Calculations on CdRhH6 (R-3) with SevenNet-0 (machine-learned potential) (remark: doubtful: it relaxed to a cell whose proportions differ from the given one's by over 8%) yield a unit cell volume (hexagonal axes, Z = 3) of 206.0 Å³.
Calculations on AgO (P4_2/mmc, No. 131) with DFT-HSE06 yield a unit cell volume (Z = 2) of 58.36 Å³.
With DFT-r2SCAN, we obtain for V5Mo4Rh (P4/mmm, No. 123) a unit cell volume (10 atoms) of 141.8 Å³.
Calculations on AgPt7Ge2 (Cm, No. 8) with SevenNet-0 (machine-learned potential) (remark: doubtful: it relaxed to a cell whose proportions differ from the given one's by over 8%) yield a unit cell volume (Z = 2) of 329.3 Å³ and a volume per atom of 16.46 Å³.